Simulation summary

Within r2SCAN, monoclinic CsRuH2F8 [C2/m] is found to have an electron density of states mass of 26 m_e, an effective density of conduction states at 300 K of 3.3e+21 per cm³, a distance to the next conduction band of its spin of 0.02 eV, a hole density of states mass of 26 m_e, an effective density of valence states at 300 K of 3.4e+21 per cm³ and a distance to the next valence band of its spin of 0.05 eV.
Zn3TeO6 [C2/c] was studied in r2SCAN, where its electron density of states mass equals 0.26 m_e, its effective density of conduction states at 300 K equals 3.4e+18 per cm³, its distance to the next conduction band equals 1.87 eV, its hole mass equals 3.2 m_e, its hole density of states mass equals 2.8 m_e and its effective density of valence states at 300 K equals 1.2e+20 per cm³.
rhombohedral Sc2GaVO6 [R3] was studied in r2SCAN+U, where its electron density of states mass equals 15 m_e, its effective density of conduction states at 300 K equals 1.5e+21 per cm³, its distance to the next conduction band of its spin equals 0.93 eV, its hole mass equals 21 m_e, its hole density of states mass equals 19 m_e and its effective density of valence states at 300 K equals 2.1e+21 per cm³.
Within r2SCAN+rVV10, orthorhombic CsHgPuS3 [Cmcm] is found to have an electron density of states mass of 4.9 m_e, an effective density of conduction states at 300 K of 2.7e+20 per cm³, a distance to the next conduction band of its spin of 0.07 eV, a distance to the conduction bottom of the other spin of 0.29 eV, a hole mass of 3.1 m_e and a hole density of states mass of 2.3 m_e.
Within r2SCAN, monoclinic NaLa2BiO6 [P21/c] is found to have an electron density of states mass of 1.1 m_e, an effective density of conduction states at 300 K of 2.9e+19 per cm³, a distance to the next conduction band of 0.21 eV, a hole mass of 4.0 m_e, a hole density of states mass of 11 m_e and an effective density of valence states at 300 K of 8.8e+20 per cm³.
trigonal FrBiMnCl6 [P312] was studied in r2SCAN+U+rVV10, where its electron density of states mass equals 0.98 m_e, its effective density of conduction states at 300 K equals 2.4e+19 per cm³, its distance to the next conduction band of its spin equals 0.38 eV, its distance to the conduction bottom of the other spin equals 0.06 eV, its hole mass equals 12 m_e and its hole density of states mass equals 8.5 m_e.
orthorhombic Na2Ga2SiS6 [Fdd2] was studied in r2SCAN, where its electron density of states mass equals 0.39 m_e, its effective density of conduction states at 300 K equals 6.2e+18 per cm³, its distance to the next conduction band equals 0.28 eV, its hole mass equals 1.4 m_e, its hole density of states mass equals 1.3 m_e and its effective density of valence states at 300 K equals 3.7e+19 per cm³.
tetragonal CsMg2Zn2P3 [P-4m2] was studied in r2SCAN, where its electron density of states mass equals 0.37 m_e, its effective density of conduction states at 300 K equals 5.7e+18 per cm³, its distance to the next conduction band equals 1.08 eV, its hole mass equals 1.3 m_e, its hole density of states mass equals 2.6 m_e and its effective density of valence states at 300 K equals 1.1e+20 per cm³.
Within r2SCAN+rVV10, monoclinic SnSi2Te6 [C2/c] is found to have an electron density of states mass of 0.78 m_e, an effective density of conduction states at 300 K of 1.7e+19 per cm³, a distance to the next conduction band of 0.15 eV, a hole mass of 0.36 m_e, a hole density of states mass of 0.78 m_e and an effective density of valence states at 300 K of 1.7e+19 per cm³.
Within r2SCAN, monoclinic LiBiAs2O7 [C2] is found to have an electron density of states mass of 1.1 m_e, an effective density of conduction states at 300 K of 2.7e+19 per cm³, a distance to the next conduction band of 1.06 eV, a hole mass of 1.5 m_e, a hole density of states mass of 2.7 m_e and an effective density of valence states at 300 K of 1.1e+20 per cm³.
Ba2PuO2(PO4)2 [C2/m] was studied in r2SCAN, where its electron density of states mass equals 10 m_e, its effective density of conduction states at 300 K equals 8.4e+20 per cm³, its distance to the next conduction band of its spin equals 0.06 eV, its distance to the conduction bottom of the other spin equals 0.32 eV, its hole mass equals 8.1 m_e and its hole density of states mass equals 6.4 m_e.
NbNiIn [F-43m] was studied in r2SCAN, where its electron density of states mass equals 1.2 m_e, its effective density of conduction states at 300 K equals 3.2e+19 per cm³, its distance to the next conduction band equals 0.71 eV, its hole mass equals 0.23 m_e, its hole density of states mass equals 0.80 m_e and its effective density of valence states at 300 K equals 1.8e+19 per cm³.
orthorhombic Ca2GeTe4 [Pnma] was studied in r2SCAN+rVV10, where its electron density of states mass equals 1.1 m_e, its effective density of conduction states at 300 K equals 2.8e+19 per cm³, its distance to the next conduction band equals 0.13 eV, its hole mass equals 0.86 m_e, its hole density of states mass equals 1.4 m_e and its effective density of valence states at 300 K equals 4e+19 per cm³.
monoclinic Mn3OF5 [C2/m] was studied in r2SCAN+U, where its electron density of states mass equals 2.3 m_e, its effective density of conduction states at 300 K equals 9e+19 per cm³, its distance to the next conduction band of its spin equals 0.79 eV, its distance to the conduction bottom of the other spin equals 2.58 eV, its hole mass equals 3.6 m_e and its hole density of states mass equals 5.0 m_e.
monoclinic BiCrAsO6 [C2] was studied in r2SCAN+U, where its electron density of states mass equals 8.1 m_e, its effective density of conduction states at 300 K equals 5.7e+20 per cm³, its distance to the next conduction band of its spin equals 1.56 eV, its hole mass equals 1.2 m_e, its hole density of states mass equals 1.2 m_e and its effective density of valence states at 300 K equals 3.3e+19 per cm³.
Within r2SCAN+U, monoclinic Ba3Zr2MoO9 [C2/m] is found to have an electron density of states mass of 1.8 m_e, an effective density of conduction states at 300 K of 6e+19 per cm³, a distance to the next conduction band of its spin of 0.75 eV, a hole mass of 3.8 m_e, a hole density of states mass of 4.2 m_e and an effective density of valence states at 300 K of 2.2e+20 per cm³.
triclinic Gd6FeCl10 [P-1] was studied in r2SCAN+rVV10, where its electron density of states mass equals 12 m_e, its effective density of conduction states at 300 K equals 1e+21 per cm³, its distance to the next conduction band of its spin equals 0.00 eV, its hole mass equals 28 m_e, its hole density of states mass equals 12 m_e and its effective density of valence states at 300 K equals 1e+21 per cm³.
triclinic C9H16N2O3 [P-1] was studied in r2SCAN+rVV10, where its electron density of states mass equals 8.6 m_e, its effective density of conduction states at 300 K equals 6.3e+20 per cm³, its distance to the next conduction band equals 0.01 eV, its hole mass equals 21 m_e, its hole density of states mass equals 11 m_e and its effective density of valence states at 300 K equals 9.1e+20 per cm³.
Within r2SCAN+rVV10, monoclinic C12H13NO [P21] is found to have an electron density of states mass of 2.6 m_e, an effective density of conduction states at 300 K of 1e+20 per cm³, a distance to the next conduction band of 0.31 eV, a hole mass of 3.2 m_e, a hole density of states mass of 6.9 m_e and an effective density of valence states at 300 K of 4.6e+20 per cm³.
Within r2SCAN, Na3CeSc2S6 [C2/m] is found to have an electron density of states mass of 1.0 m_e, an effective density of conduction states at 300 K of 2.7e+19 per cm³, a distance to the next conduction band of its spin of 0.20 eV, a distance to the conduction bottom of the other spin of 0.05 eV, a hole density of states mass of 22 m_e and an effective density of valence states at 300 K of 2.6e+21 per cm³.
orthorhombic Bi3InO7 [C2221] was studied in r2SCAN, where its electron density of states mass equals 5.9 m_e, its effective density of conduction states at 300 K equals 3.6e+20 per cm³, its distance to the next conduction band equals 0.00 eV, its hole mass equals 3.0 m_e, its hole density of states mass equals 5.4 m_e and its effective density of valence states at 300 K equals 3.1e+20 per cm³.
triclinic C2H3KN8O2 [P-1] was studied in r2SCAN+rVV10, where its electron density of states mass equals 3.6 m_e, its effective density of conduction states at 300 K equals 1.7e+20 per cm³, its distance to the next conduction band equals 0.14 eV, its hole mass equals 8.7 m_e, its hole density of states mass equals 7.1 m_e and its effective density of valence states at 300 K equals 4.8e+20 per cm³.
monoclinic Tl3Ca2UTe6 [C2/m] was studied in r2SCAN+rVV10, where its electron density of states mass equals 5.3 m_e, its effective density of conduction states at 300 K equals 3.1e+20 per cm³, its distance to the next conduction band of its spin equals 0.01 eV, its hole mass equals 0.72 m_e, its hole density of states mass equals 0.82 m_e and its effective density of valence states at 300 K equals 1.9e+19 per cm³.
monoclinic Rb3Ba2NpTe6 [C2/m] was studied in r2SCAN+rVV10, where its electron density of states mass equals 2.5 m_e, its effective density of conduction states at 300 K equals 1e+20 per cm³, its distance to the next conduction band of its spin equals 0.03 eV, its hole mass equals 3.7 m_e, its hole density of states mass equals 4.7 m_e and its effective density of valence states at 300 K equals 2.5e+20 per cm³.